DFT results

At the HSE06 + spin-orbit coupling level, holes in HfSnO3 (space group R-3) shows a Seebeck coefficient S at T = 900 K and doping concentration 1e+18 cm⁻³ of 557 μV K⁻¹, a Seebeck coefficient S at T = 900 K and doping concentration 1e+19 cm⁻³ of 360 μV K⁻¹ and a Seebeck coefficient S at T = 900 K and doping concentration 1e+20 cm⁻³ of 175 μV K⁻¹.
At the HSE06 + spin-orbit coupling level, electrons in the conduction band of barium hafnium fluoride (BaHfF6) (space group Cmme, orthorhombic) shows a Seebeck coefficient S at T = 900 K and doping concentration 1e+18 cm⁻³ of -794 μV K⁻¹, a Seebeck coefficient S at T = 900 K and doping concentration 1e+19 cm⁻³ of -596 μV K⁻¹, a Seebeck coefficient S at T = 900 K and doping concentration 1e+20 cm⁻³ of -399 μV K⁻¹ and a Seebeck coefficient S at T = 900 K and doping concentration 1e+21 cm⁻³ of -214 μV K⁻¹.
According to HSE06 + spin-orbit coupling, valence-band holes in 6H-SiC has a Seebeck coefficient S at T = 900 K and doping concentration 1e+18 cm⁻³ of 732 μV K⁻¹, a Seebeck coefficient S at T = 900 K and doping concentration 1e+19 cm⁻³ of 534 μV K⁻¹, a Seebeck coefficient S at T = 900 K and doping concentration 1e+20 cm⁻³ of 337 μV K⁻¹ and a Seebeck coefficient S at T = 900 K and doping concentration 1e+21 cm⁻³ of 155 μV K⁻¹.
At the HSE06 + spin-orbit coupling level, electrons in the conduction band of AlSiP (space group P3m1, trigonal) shows a Seebeck coefficient S at T = 900 K and doping concentration 1e+18 cm⁻³ of -645 μV K⁻¹, a Seebeck coefficient S at T = 900 K and doping concentration 1e+19 cm⁻³ of -448 μV K⁻¹, a Seebeck coefficient S at T = 900 K and doping concentration 1e+20 cm⁻³ of -256 μV K⁻¹ and a Seebeck coefficient S at T = 900 K and doping concentration 1e+21 cm⁻³ of -109 μV K⁻¹.
According to r²SCAN + spin-orbit coupling, valence-band holes in Sr5Bi2Te2S6 (space group P-3m1, trigonal) (remark: The undoped crystal's own electrons and holes change the coefficient by 10 μV/K or more up to 10¹⁸ per cm³ at 600 K and up to 10¹⁹ at 900 K, and the second set's often at heavier doping and lower temperature too. Those values, of which some even have their sign reversed, hang on the gap, and on giving electrons and holes the same relaxation time. r2SCAN usually makes a gap too narrow. HSE06 gives these bands a gap of 0.61 eV) has a Seebeck coefficient S at T = 900 K and doping concentration 1e+18 cm⁻³ of -130 μV K⁻¹, a Seebeck coefficient S at T = 900 K and doping concentration 1e+19 cm⁻³ of 245 μV K⁻¹, a Seebeck coefficient S at T = 900 K and doping concentration 1e+20 cm⁻³ of 140 μV K⁻¹ and a Seebeck coefficient S at T = 900 K and doping concentration 1e+21 cm⁻³ of 65 μV K⁻¹.
According to HSE06 + spin-orbit coupling, electrons in the conduction band of delta-Y2S3 (space group P21/m, monoclinic) has a Seebeck coefficient S at T = 900 K and doping concentration 1e+18 cm⁻³ of -604 μV K⁻¹, a Seebeck coefficient S at T = 900 K and doping concentration 1e+19 cm⁻³ of -406 μV K⁻¹, a Seebeck coefficient S at T = 900 K and doping concentration 1e+20 cm⁻³ of -217 μV K⁻¹ and a Seebeck coefficient S at T = 900 K and doping concentration 1e+21 cm⁻³ of -68 μV K⁻¹.
At the HSE06 + spin-orbit coupling level, valence-band holes in ScPSe4 (space group P-1, triclinic) shows a Seebeck coefficient S at T = 900 K and doping concentration 1e+18 cm⁻³ of 718 μV K⁻¹, a Seebeck coefficient S at T = 900 K and doping concentration 1e+19 cm⁻³ of 519 μV K⁻¹, a Seebeck coefficient S at T = 900 K and doping concentration 1e+20 cm⁻³ of 322 μV K⁻¹ and a Seebeck coefficient S at T = 900 K and doping concentration 1e+21 cm⁻³ of 132 μV K⁻¹.
According to HSE06, electrons in PrTeCl (space group P4/nmm) has a Seebeck coefficient S at T = 900 K and doping concentration 1e+18 cm⁻³ of -501 μV K⁻¹, a Seebeck coefficient S at T = 900 K and doping concentration 1e+19 cm⁻³ of -319 μV K⁻¹ and a Seebeck coefficient S at T = 900 K and doping concentration 1e+20 cm⁻³ of -140 μV K⁻¹.
At the r²SCAN + spin-orbit coupling level, electrons in the conduction band of P4ON6 (space group Pnnm, orthorhombic) shows a Seebeck coefficient S at T = 900 K and doping concentration 1e+18 cm⁻³ of -692 μV K⁻¹, a Seebeck coefficient S at T = 900 K and doping concentration 1e+19 cm⁻³ of -494 μV K⁻¹, a Seebeck coefficient S at T = 900 K and doping concentration 1e+20 cm⁻³ of -297 μV K⁻¹ and a Seebeck coefficient S at T = 900 K and doping concentration 1e+21 cm⁻³ of -120 μV K⁻¹.
At the HSE06 + spin-orbit coupling level, holes in BeCdSn2As4 (space group I-4) shows a Seebeck coefficient S at T = 900 K and doping concentration 1e+18 cm⁻³ of 538 μV K⁻¹, a Seebeck coefficient S at T = 900 K and doping concentration 1e+19 cm⁻³ of 411 μV K⁻¹, a Seebeck coefficient S at T = 900 K and doping concentration 1e+20 cm⁻³ of 233 μV K⁻¹ and a Seebeck coefficient S at T = 900 K and doping concentration 1e+21 cm⁻³ of 104 μV K⁻¹.
According to r²SCAN + spin-orbit coupling, valence-band holes in half-Heusler NbRhSn (remark: The undoped crystal's own electrons and holes change the coefficient by 10 μV/K or more up to 10¹⁹ per cm³ at 900 K, and the second set's often at heavier doping and lower temperature too. Those values hang on the gap, and on giving electrons and holes the same relaxation time. HSE06 gives these bands a gap of 1.28 eV) has a Seebeck coefficient S at T = 900 K and doping concentration 1e+18 cm⁻³ of 80 μV K⁻¹, a Seebeck coefficient S at T = 900 K and doping concentration 1e+19 cm⁻³ of 591 μV K⁻¹, a Seebeck coefficient S at T = 900 K and doping concentration 1e+20 cm⁻³ of 430 μV K⁻¹ and a Seebeck coefficient S at T = 900 K and doping concentration 1e+21 cm⁻³ of 250 μV K⁻¹.
According to HSE06 + spin-orbit coupling, valence-band holes in wurtz-stannite AgCd2GaSe4 (space group Pmn21, orthorhombic) has a Seebeck coefficient S at T = 900 K and doping concentration 1e+18 cm⁻³ of 658 μV K⁻¹, a Seebeck coefficient S at T = 900 K and doping concentration 1e+19 cm⁻³ of 460 μV K⁻¹, a Seebeck coefficient S at T = 900 K and doping concentration 1e+20 cm⁻³ of 269 μV K⁻¹ and a Seebeck coefficient S at T = 900 K and doping concentration 1e+21 cm⁻³ of 111 μV K⁻¹.
At the r²SCAN + spin-orbit coupling level, valence-band holes in magnesium gallium oxide (MgGa4O7) (space group C2/c, monoclinic) shows a Seebeck coefficient S at T = 900 K and doping concentration 1e+18 cm⁻³ of 838 μV K⁻¹, a Seebeck coefficient S at T = 900 K and doping concentration 1e+19 cm⁻³ of 640 μV K⁻¹, a Seebeck coefficient S at T = 900 K and doping concentration 1e+20 cm⁻³ of 442 μV K⁻¹ and a Seebeck coefficient S at T = 900 K and doping concentration 1e+21 cm⁻³ of 248 μV K⁻¹.
At the HSE06 + spin-orbit coupling level, holes in AgAlSe2 (space group P42/m) shows a Seebeck coefficient S at T = 900 K and doping concentration 1e+18 cm⁻³ of 666 μV K⁻¹, a Seebeck coefficient S at T = 900 K and doping concentration 1e+19 cm⁻³ of 468 μV K⁻¹, a Seebeck coefficient S at T = 900 K and doping concentration 1e+20 cm⁻³ of 274 μV K⁻¹ and a Seebeck coefficient S at T = 900 K and doping concentration 1e+21 cm⁻³ of 108 μV K⁻¹.
At the r²SCAN + spin-orbit coupling level, valence-band holes in HfSi2O6 (space group C2/c, monoclinic) shows a Seebeck coefficient S at T = 900 K and doping concentration 1e+18 cm⁻³ of 829 μV K⁻¹, a Seebeck coefficient S at T = 900 K and doping concentration 1e+19 cm⁻³ of 630 μV K⁻¹, a Seebeck coefficient S at T = 900 K and doping concentration 1e+20 cm⁻³ of 432 μV K⁻¹ and a Seebeck coefficient S at T = 900 K and doping concentration 1e+21 cm⁻³ of 235 μV K⁻¹.
According to r²SCAN + spin-orbit coupling, electrons in the conduction band of BaInGeF (space group P4/nmm, tetragonal) (remark: The undoped crystal's own electrons and holes change the coefficient by 10 μV/K or more up to 10²⁰ per cm³ at 300 K, up to 10²⁰ at 600 K and up to 10²¹ at 900 K, and the second set's often at heavier doping and lower temperature too. Those values, of which some even have their sign reversed, hang on the overlap, and on giving electrons and holes the same relaxation time. r2SCAN can close a real gap. HSE06 gives these bands no gap) has a Seebeck coefficient S at T = 900 K and doping concentration 1e+18 cm⁻³ of 14 μV K⁻¹, a Seebeck coefficient S at T = 900 K and doping concentration 1e+19 cm⁻³ of 14 μV K⁻¹ and a Seebeck coefficient S at T = 900 K and doping concentration 1e+20 cm⁻³ of 12 μV K⁻¹.
According to HSE06 + spin-orbit coupling, electrons in the conduction band of potassium lead oxide (K2Pb2O3) (space group I213, cubic) has a Seebeck coefficient S at T = 900 K and doping concentration 1e+18 cm⁻³ of -577 μV K⁻¹, a Seebeck coefficient S at T = 900 K and doping concentration 1e+19 cm⁻³ of -380 μV K⁻¹, a Seebeck coefficient S at T = 900 K and doping concentration 1e+20 cm⁻³ of -199 μV K⁻¹ and a Seebeck coefficient S at T = 900 K and doping concentration 1e+21 cm⁻³ of -76 μV K⁻¹.
According to HSE06, electrons in the conduction band of antiperovskite Dy3AlC has a Seebeck coefficient S at T = 900 K and doping concentration 1e+18 cm⁻³ of -18 μV K⁻¹, a Seebeck coefficient S at T = 900 K and doping concentration 1e+19 cm⁻³ of -20 μV K⁻¹, a Seebeck coefficient S at T = 900 K and doping concentration 1e+20 cm⁻³ of -35 μV K⁻¹ and a Seebeck coefficient S at T = 900 K and doping concentration 1e+21 cm⁻³ of -75 μV K⁻¹.
According to r²SCAN + spin-orbit coupling, holes in Na2HgPb (space group F-43m) (remark: The undoped crystal's own electrons and holes change the coefficient by 10 μV/K or more up to 10²⁰ per cm³ at 300 K, up to 10²¹ at 600 K and up to 10²¹ at 900 K, and the second set's often at heavier doping and lower temperature too. Those values, of which some even have their sign reversed, hang on the overlap, and on giving electrons and holes the same relaxation time. r2SCAN can close a real gap. HSE06 gives these bands no gap) has a Seebeck coefficient S at T = 900 K and doping concentration 1e+18 cm⁻³ of -47 μV K⁻¹, a Seebeck coefficient S at T = 900 K and doping concentration 1e+19 cm⁻³ of -47 μV K⁻¹, a Seebeck coefficient S at T = 900 K and doping concentration 1e+20 cm⁻³ of -43 μV K⁻¹ and a Seebeck coefficient S at T = 900 K and doping concentration 1e+21 cm⁻³ of 20 μV K⁻¹.
At the r²SCAN + spin-orbit coupling level, valence-band holes in SrZrSiO5 (space group C2/c, monoclinic) shows a Seebeck coefficient S at T = 900 K and doping concentration 1e+18 cm⁻³ of 808 μV K⁻¹, a Seebeck coefficient S at T = 900 K and doping concentration 1e+19 cm⁻³ of 609 μV K⁻¹, a Seebeck coefficient S at T = 900 K and doping concentration 1e+20 cm⁻³ of 411 μV K⁻¹ and a Seebeck coefficient S at T = 900 K and doping concentration 1e+21 cm⁻³ of 213 μV K⁻¹.
At the HSE06 + spin-orbit coupling level, electrons in the conduction band of barium strontium zirconium oxide (BaSr3Zr4O12) (space group Pm, monoclinic) shows a Seebeck coefficient S at T = 900 K and doping concentration 1e+18 cm⁻³ of -700 μV K⁻¹, a Seebeck coefficient S at T = 900 K and doping concentration 1e+19 cm⁻³ of -503 μV K⁻¹, a Seebeck coefficient S at T = 900 K and doping concentration 1e+20 cm⁻³ of -311 μV K⁻¹ and a Seebeck coefficient S at T = 900 K and doping concentration 1e+21 cm⁻³ of -144 μV K⁻¹.
At the HSE06 + spin-orbit coupling level, valence-band holes in Sr5CaAl2O8F2 (space group Fmm2, orthorhombic) shows a Seebeck coefficient S at T = 900 K and doping concentration 1e+18 cm⁻³ of 783 μV K⁻¹, a Seebeck coefficient S at T = 900 K and doping concentration 1e+19 cm⁻³ of 584 μV K⁻¹, a Seebeck coefficient S at T = 900 K and doping concentration 1e+20 cm⁻³ of 386 μV K⁻¹ and a Seebeck coefficient S at T = 900 K and doping concentration 1e+21 cm⁻³ of 190 μV K⁻¹.
According to r²SCAN + spin-orbit coupling, valence-band holes in LaSc(BO3)2 (space group R-3, rhombohedral) has a Seebeck coefficient S at T = 900 K and doping concentration 1e+18 cm⁻³ of 856 μV K⁻¹, a Seebeck coefficient S at T = 900 K and doping concentration 1e+19 cm⁻³ of 658 μV K⁻¹, a Seebeck coefficient S at T = 900 K and doping concentration 1e+20 cm⁻³ of 460 μV K⁻¹ and a Seebeck coefficient S at T = 900 K and doping concentration 1e+21 cm⁻³ of 262 μV K⁻¹.
At the HSE06 level, valence-band holes in holmium gold germanide (HoAuGe) (space group P63mc, hexagonal) shows a Seebeck coefficient S at T = 900 K and doping concentration 1e+18 cm⁻³ of -24 μV K⁻¹, a Seebeck coefficient S at T = 900 K and doping concentration 1e+19 cm⁻³ of -22 μV K⁻¹ and a Seebeck coefficient S at T = 900 K and doping concentration 1e+20 cm⁻³ of -8 μV K⁻¹.
At the HSE06 + spin-orbit coupling level, holes in CrN2 (space group P-6m2) shows a Seebeck coefficient S at T = 900 K and doping concentration 1e+18 cm⁻³ of 98 μV K⁻¹, a Seebeck coefficient S at T = 900 K and doping concentration 1e+19 cm⁻³ of 279 μV K⁻¹, a Seebeck coefficient S at T = 900 K and doping concentration 1e+20 cm⁻³ of 211 μV K⁻¹ and a Seebeck coefficient S at T = 900 K and doping concentration 1e+21 cm⁻³ of 88 μV K⁻¹.
At the r²SCAN + spin-orbit coupling level, valence-band holes in magnesium zinc fluoride (MgZn2F6) (space group P-31m, trigonal) shows a Seebeck coefficient S at T = 900 K and doping concentration 1e+18 cm⁻³ of 888 μV K⁻¹, a Seebeck coefficient S at T = 900 K and doping concentration 1e+19 cm⁻³ of 690 μV K⁻¹, a Seebeck coefficient S at T = 900 K and doping concentration 1e+20 cm⁻³ of 492 μV K⁻¹ and a Seebeck coefficient S at T = 900 K and doping concentration 1e+21 cm⁻³ of 297 μV K⁻¹.
At the r²SCAN + spin-orbit coupling level, valence-band holes in thorium telluride (ThTe3) (space group P21/m, monoclinic) (remark: The undoped crystal's own electrons and holes change the coefficient by 10 μV/K or more up to 10¹⁹ per cm³ at 600 K and up to 10²⁰ at 900 K, and the second set's often at heavier doping and lower temperature too. Those values, of which some even have their sign reversed, hang on the gap, and on giving electrons and holes the same relaxation time. r2SCAN usually makes a gap too narrow) shows a Seebeck coefficient S at T = 900 K and doping concentration 1e+18 cm⁻³ of -315 μV K⁻¹, a Seebeck coefficient S at T = 900 K and doping concentration 1e+19 cm⁻³ of -208 μV K⁻¹, a Seebeck coefficient S at T = 900 K and doping concentration 1e+20 cm⁻³ of 262 μV K⁻¹ and a Seebeck coefficient S at T = 900 K and doping concentration 1e+21 cm⁻³ of 152 μV K⁻¹.
At the r²SCAN + spin-orbit coupling level, electrons in the conduction band of rubidium tin oxide (Rb2Sn2O3) (space group R-3m, rhombohedral) shows a Seebeck coefficient S at T = 900 K and doping concentration 1e+18 cm⁻³ of -574 μV K⁻¹, a Seebeck coefficient S at T = 900 K and doping concentration 1e+19 cm⁻³ of -380 μV K⁻¹, a Seebeck coefficient S at T = 900 K and doping concentration 1e+20 cm⁻³ of -207 μV K⁻¹ and a Seebeck coefficient S at T = 900 K and doping concentration 1e+21 cm⁻³ of -85 μV K⁻¹.
According to HSE06 + spin-orbit coupling, valence-band holes in strontium aluminum tungsten oxide (Sr3Al2WO9) (space group P-3m1, trigonal) has a Seebeck coefficient S at T = 900 K and doping concentration 1e+18 cm⁻³ of 823 μV K⁻¹, a Seebeck coefficient S at T = 900 K and doping concentration 1e+19 cm⁻³ of 625 μV K⁻¹, a Seebeck coefficient S at T = 900 K and doping concentration 1e+20 cm⁻³ of 428 μV K⁻¹ and a Seebeck coefficient S at T = 900 K and doping concentration 1e+21 cm⁻³ of 240 μV K⁻¹.
According to r²SCAN + spin-orbit coupling, electrons in the conduction band of SbN2F5 (space group Immm, orthorhombic) has a Seebeck coefficient S at T = 900 K and doping concentration 1e+18 cm⁻³ of -693 μV K⁻¹, a Seebeck coefficient S at T = 900 K and doping concentration 1e+19 cm⁻³ of -495 μV K⁻¹, a Seebeck coefficient S at T = 900 K and doping concentration 1e+20 cm⁻³ of -300 μV K⁻¹ and a Seebeck coefficient S at T = 900 K and doping concentration 1e+21 cm⁻³ of -128 μV K⁻¹.
According to r²SCAN + spin-orbit coupling, holes in Cu2InAlS4 (space group I-4) (remark: The undoped crystal's own electrons and holes change the coefficient by 10 μV/K or more up to 10¹⁸ per cm³ at 900 K, and the second set's often at heavier doping and lower temperature too. Those values hang on the gap, and on giving electrons and holes the same relaxation time. r2SCAN usually makes a gap too narrow. HSE06 gives these bands a gap of 2.06 eV) has a Seebeck coefficient S at T = 900 K and doping concentration 1e+18 cm⁻³ of 742 μV K⁻¹, a Seebeck coefficient S at T = 900 K and doping concentration 1e+19 cm⁻³ of 610 μV K⁻¹, a Seebeck coefficient S at T = 900 K and doping concentration 1e+20 cm⁻³ of 413 μV K⁻¹ and a Seebeck coefficient S at T = 900 K and doping concentration 1e+21 cm⁻³ of 220 μV K⁻¹.
At the HSE06 + spin-orbit coupling level, electrons in the conduction band of rhombohedral BiI3 shows a Seebeck coefficient S at T = 900 K and doping concentration 1e+18 cm⁻³ of -648 μV K⁻¹, a Seebeck coefficient S at T = 900 K and doping concentration 1e+19 cm⁻³ of -450 μV K⁻¹, a Seebeck coefficient S at T = 900 K and doping concentration 1e+20 cm⁻³ of -254 μV K⁻¹ and a Seebeck coefficient S at T = 900 K and doping concentration 1e+21 cm⁻³ of -73 μV K⁻¹.